{"formula": "Au5ZnGa", "sg": "Cmcm, #63", "xc": "r2SCAN", "unit cell volume (28 atoms) [Å³]": 485.0}
{"formula": "1T-PtSe2", "xc": "rev-vdW-DF2", "cell volume V [Å³]": 61.68, "number of formula units Z": 1, "volume per atom [Å³]": 20.56}
{"formula": "Ba2Pb2Mn3O10", "sg": "Cmce, #64", "xc": "r2SCAN+U", "cell volume [Å³]": 939.1, "number of formula units Z": 4}
{"formula": "CdInPSe", "sg": "R3m, #160", "xc": "LDA", "volume of the conventional unit cell (hexagonal axes, Z = 3) [Å³]": 313.8}
{"formula": "TaNb2Cr2N5", "sg": "Imm2, #44", "xc": "PBEsol", "volume of the conventional unit cell [Å³]": 195.5, "number of atoms in the cell": 20}
{"formula": "CdMnTe2", "sg": "P4/mmm", "xc": "PBEsol", "remark": "not the ground state", "volume of the unit cell (4 atoms) [Å³]": 101.1, "volume per atom [Å³]": 25.27}
{"formula": "NaMgAs", "sg": "P4/nmm, #129", "xc": "PET-OMat-S (machine-learned potential)", "cell volume V [Å³]": 140.5, "number of atoms in the cell": 6, "volume per atom [Å³]": 23.42}
{"formula": "Sc5ZrIn4", "sg": "Pmmm, #47", "xc": "r2SCAN", "unit cell volume [Å³]": 226.2, "number of formula units Z": 1}
{"formula": "RaSnF6", "sg": "R-3, #148", "xc": "r2SCAN", "unit-cell volume (hexagonal axes) [Å³]": 370.8, "number of atoms in the cell": 24, "volume per atom [Å³]": 15.45}
{"formula": "Ag2CoSn", "sg": "Pmm2, #25", "xc": "PW91", "cell volume [Å³]": 141.5, "number of formula units Z": 2}
{"formula": "Li2Ge3ON4", "sg": "Cm", "xc": "r2SCAN+rVV10", "conventional cell volume (20 atoms) [Å³]": 215.4}
{"formula": "La2CuTiO6", "sg": "P21/c, #14", "xc": "r2SCAN", "cell volume V [Å³]": 246.0, "number of formula units Z": 2}